Computed values

Task: estimate the DFT-r2SCAN result for cubic V3Ga2C in P4_132.
Answer: nearest-neighbour V–C distance 2.06 angstrom and nearest-neighbour Ga–Ga distance 2.45 angstrom

Q: What does DFT-r2SCAN give for CuF3 in Im-3?
A: The nearest-neighbour Cu–F distance is 1.87 angstrom.

Task: estimate the DFT-r2SCAN result for monoclinic Na3Mg2OsO6 in C2/m.
Answer: nearest-neighbour Os–O distance 1.99 angstrom, nearest-neighbour Mg–O distance 2.10 angstrom and nearest-neighbour Na–O distance 2.33 angstrom

Task: estimate the DFT-r2SCAN result for orthorhombic La3Ir2Pd2Si4 in Immm.
Answer: nearest-neighbour Si–Si distance 2.39 angstrom, nearest-neighbour Ir–Si distance 2.42 angstrom, nearest-neighbour Pd–Si distance 2.49 angstrom, nearest-neighbour La–Pd distance 3.18 angstrom and nearest-neighbour La–Si distance 3.19 angstrom

Task: estimate the r2SCAN+rVV10 result for SrAg2PuCl8 in P-1.
Answer: nearest-neighbour Pu–Cl distance 2.62 angstrom, nearest-neighbour Ag–Cl distance 2.64 angstrom and nearest-neighbour Sr–Cl distance 2.78 angstrom

Q: What does r2SCAN+rVV10 give for 3R-TaSe2?
A: The nearest-neighbour Ta–Se distance is 2.60 angstrom.

Q: What does r2SCAN+U+rVV10 give for triclinic MoN2F4 in P-1?
A: The nearest-neighbour N–N distance is 1.09 angstrom and the nearest-neighbour Mo–F distance is 1.88 angstrom.

Task: estimate the DFT-r2SCAN result for cubic LaCo4Sn12 in Im-3.
Answer: nearest-neighbour Co–Sn distance 2.53 angstrom and nearest-neighbour La–Sn distance 3.45 angstrom

Q: What does r2SCAN+rVV10 give for monoclinic SrSbBr in P2_1/m?
A: The nearest-neighbour Sb–Sb distance is 2.93 angstrom and the nearest-neighbour Sr–Br distance is 3.22 angstrom.

Q: What does DFT-r2SCAN give for tetragonal TaNbIr2 in P4/mmm?
A: The nearest-neighbour Ta–Ir distance is 2.78 angstrom and the nearest-neighbour Nb–Ir distance is 2.81 angstrom.

Q: What does r2SCAN+U give for triclinic Li4NiSi2O7 in P1?
A: The nearest-neighbour Si–O distance is 1.60 angstrom, the nearest-neighbour Li–O distance is 1.89 angstrom and the nearest-neighbour Ni–O distance is 1.96 angstrom.

Task: estimate the DFT-r2SCAN result for tetragonal TaRu2Zn in P4/mmm.
Answer: nearest-neighbour Ru–Zn distance 2.64 angstrom and nearest-neighbour Ta–Ru distance 2.68 angstrom

Q: What does DFT-r2SCAN give for orthorhombic Mg2AuGe in Pmmn?
A: The nearest-neighbour Mg–Au distance is 2.84 angstrom and the nearest-neighbour Mg–Ge distance is 2.85 angstrom.

Task: estimate the r2SCAN+rVV10 result for monoclinic C12H8Cl2N2Pb in C2/c.
Answer: nearest-neighbour H–C distance 1.08 angstrom, nearest-neighbour N–C distance 1.33 angstrom, nearest-neighbour C–C distance 1.36 angstrom, nearest-neighbour N–Pb distance 2.52 angstrom and nearest-neighbour H–Cl distance 2.57 angstrom

Q: What does r2SCAN+U give for Li3CrCl6 in R-3?
A: The nearest-neighbour Cr–Cl distance is 2.35 angstrom and the nearest-neighbour Li–Cl distance is 2.45 angstrom.

Task: estimate the r2SCAN+rVV10 result for tetragonal LaIrSb in I4_1md.
Answer: nearest-neighbour Ir–Sb distance 2.59 angstrom and nearest-neighbour La–Ir distance 3.21 angstrom